Calculated properties

DFT-PBE gives CoPtNiAl₃ (C2/m) a cell volume V (Z = 4) of 310.1 Å³ and a volume per atom of 12.92 Å³. DFT (LDA) gives Ni3Pd3Ge2Si (P-62m) a cell volume of 112.6 Å³ and a number of atoms in the cell of 9. DFT-r2SCAN predicts that AgSbS₃ (C2/m) has a volume of the unit cell of 516.3 Å³ and a number of formula units Z of 4. MACE-MPA-0 (machine-learned potential) gives TaTi₅ (P6/mmm) a unit-cell volume of 103.1 Å³ and a number of formula units Z of 1. DFT-r2SCAN predicts that Cr₃MoFe₂ (Amm2) (remark: doubtful) has a conventional cell volume (Z = 2) of 153.4 Å³. DFT-HSE06 gives CaRhO₆Br (P312) a volume of the conventional unit cell (Z = 1) of 109.5 Å³. rev-vdW-DF2 predicts that GeBrF3 (Cmc21) has a unit-cell volume of 435.2 Å³ and a number of formula units Z of 4. DFT-PBEsol predicts that Ba2CaIrO6 (Fm-3m) has a volume of the conventional unit cell (40 atoms) of 576.7 Å³.